r2SCAN+rVV10 predicts that delta-GaSe in P63mc has a D<sub>calc</sub> of 5.03 g/cm^3, a decomposition energy (negative if stable) of -90 meV atom⁻¹ and an atomization energy per atom of 3.54 eV per atom. Measurements on GaSe (hexagonal, layered) find a density of 5.03 g/cm³.